Calculated properties

With r2SCAN meta-GGA, we obtain for Pt5Pd2Fe (space group I4/mmm) an imaginary dielectric function ε_2 (interband only) at 0.5 eV of 123, an imaginary dielectric function ε_2 (interband only) at 0.75 eV of 103, an imaginary dielectric function ε_2 (interband only) at 1 eV of 82, an imaginary dielectric function ε_2 (interband only) at 1.25 eV of 58, an imaginary dielectric function ε_2 (interband only) at 1.5 eV of 43 and an imaginary dielectric function ε_2 (interband only) at 2 eV of 27. With r2SCAN+rVV10, we obtain for Cs2KAg2Br7 (space group I4/mmm) an imaginary dielectric function ε_2 (interband only) at 0.5 eV of 7.0, an imaginary dielectric function ε_2 (interband only) at 0.75 eV of 5.2, an imaginary dielectric function ε_2 (interband only) at 1 eV of 6.2, an imaginary dielectric function ε_2 (interband only) at 1.25 eV of 6.0, an imaginary dielectric function ε_2 (interband only) at 1.5 eV of 3.3 and an imaginary dielectric function ε_2 (interband only) at 2 eV of 0.94. Calculations on ZnCu3 (space group Imm2) with r2SCAN meta-GGA yield an imaginary dielectric function ε_2 (interband only) at 0.5 eV of 31, an imaginary dielectric function ε_2 (interband only) at 0.75 eV of 26, an imaginary dielectric function ε_2 (interband only) at 1 eV of 21, an imaginary dielectric function ε_2 (interband only) at 1.25 eV of 28, an imaginary dielectric function ε_2 (interband only) at 1.5 eV of 21 and an imaginary dielectric function ε_2 (interband only) at 2 eV of 8.7. Calculations on Ga3Bi (space group P63/mmc) with r2SCAN meta-GGA yield an imaginary dielectric function ε_2 (interband only) at 3 eV of 13 and an imaginary dielectric function ε_2 (interband only) at 5 eV of 2.4. With r2SCAN+rVV10, we obtain for Ni2Te3 (space group R-3m) an imaginary dielectric function ε_2 (interband only) at 3 eV of 8.1 and an imaginary dielectric function ε_2 (interband only) at 5 eV of 7.1. With r2SCAN meta-GGA, we obtain for SnCu4Ti (space group F-43m) an imaginary dielectric function ε_2 (interband only) at 0.5 eV of 65, an imaginary dielectric function ε_2 (interband only) at 0.75 eV of 34, an imaginary dielectric function ε_2 (interband only) at 1 eV of 20, an imaginary dielectric function ε_2 (interband only) at 1.25 eV of 26, an imaginary dielectric function ε_2 (interband only) at 1.5 eV of 76 and an imaginary dielectric function ε_2 (interband only) at 2 eV of 29. With r2SCAN meta-GGA, we obtain for Rh3RuLa2As4 (space group P-4m2) an imaginary dielectric function ε_2 (interband only) at 3 eV of 11 and an imaginary dielectric function ε_2 (interband only) at 5 eV of 9.7. With r2SCAN meta-GGA, we obtain for AgMg2Ac (space group Cmcm) an imaginary dielectric function ε_2 (interband only) at 3 eV of 8.5 and an imaginary dielectric function ε_2 (interband only) at 5 eV of 2.3.